Calculated properties

Calculations on CSe2 [Pa-3, cubic] (at 2 GPa) with HSE06+D3 yield an enthalpy relative to the P42/mnm phase of -12.71 meV atom⁻¹.